Calculations on NiCo2Fe [#99] with PBE (remark: another spin order may be lower) yield a net magnetic moment of 6.53 μB per formula unit.

Calculations on SnMn3VTi [#156] with r²SCAN yield a net magnetic moment of 5.43 μB per formula unit.